Compound & Space group & Method & Conduction-band effective mass [m_0] \\
\hline
InMg2N4P & Pmn2_1 & PBEsol & 0.28 \\